First-principles data

1. Pd₂Cu₂InSn in No. 107: GGA-PBEsol unit cell volume (Z = 2) 195.6 Å³
2. In₆AsN₅ in No. 157: SevenNet-l3i5 (machine-learned potential) unit cell volume 214.1 Å³, number of atoms in the cell 12, volume per atom 17.84 Å³
3. InB₃N₂As₂ in No. 25: rVV10 unit cell volume 122.5 Å³, number of atoms in the cell 8
4. TiTaW2 in Fm-3m: r²SCAN unit cell volume (Z = 32) 2107 Å³
5. half-Heusler MgPtSb: r²SCAN unit cell volume 248.6 Å³, number of atoms in the cell 12, volume per atom 20.71 Å³
6. MgScCu₂Ga₂ in No. 164: r2SCAN+D3(BJ) unit cell volume (6 atoms) 93.49 Å³
7. D019 Fe₃Ge: DFT-LDA unit cell volume (Z = 2) 86.39 Å³
8. barium hafnium sulfide in No. 65: HSE unit cell volume 500.7 Å³, number of formula units Z 4, volume per atom 25.04 Å³
9. aluminum oxybromide in No. 59: r2SCAN+rVV10 unit cell volume 98.28 Å³, number of formula units Z 2
10. InGa₂N₂Sb in No. 44: BEEF-vdW unit cell volume (12 atoms) 239.3 Å³
11. rhombohedral Sb in R-3m: GGA-PBEsol unit cell volume (hexagonal axes) 177.7 Å³, number of atoms in the cell 6
12. Mg₂CuAu₄ in No. 139: r2SCAN+rVV10 unit cell volume (14 atoms) 243.9 Å³, volume per atom 17.42 Å³
13. Ir3CuZn4 in Pmmm: SevenNet-0 (machine-learned potential) unit cell volume (8 atoms) 110.9 Å³
14. Rb6TiVO7 in Pc: PBE+U unit cell volume (Z = 2) 660.3 Å³
15. Ga₄Al₃N₇ in No. 160: HISS unit cell volume (hexagonal axes) 364.5 Å³, number of formula units Z 3
16. LaEu₂ in No. 166: r2SCAN+rVV10 unit cell volume (hexagonal axes) 355.7 Å³, number of atoms in the cell 9
17. Na₃TaS₂Se₂ in No. 42: GGA-PBEsol unit cell volume 764.2 Å³, number of formula units Z 4
18. Rb₅InC₂O₆F₂ in No. 6: SevenNet-l3i5 (machine-learned potential) unit cell volume 323.1 Å³, number of formula units Z 1
19. BaSrZr₂O₆ in No. 123: GGA-PBE unit cell volume 148.7 Å³, number of formula units Z 1
20. ordered CdTe₀.₂₅Se₀.₅S₀.₂₅ in No. 8: Stillinger-Weber (force field) unit cell volume 909.5 Å³, number of atoms in the cell 32, volume per atom 28.42 Å³
21. Sn2HfS3Se3 in P3m1: HSE06+D3(BJ) unit cell volume (Z = 1) 206.5 Å³
22. Li₂Lu₄O₇ in No. 15: r²SCAN unit cell volume (52 atoms) 657.3 Å³
23. ordered In₀.₅Ga₀.₅P₀.₅As₀.₅ in No. 25: GGA-PBEsol unit cell volume (4 atoms) 95.82 Å³
24. ordered AgBTe₀.₅SSe₀.₅ in No. 5: r²SCAN unit cell volume 296.4 Å³, number of atoms in the cell 16, volume per atom 18.53 Å³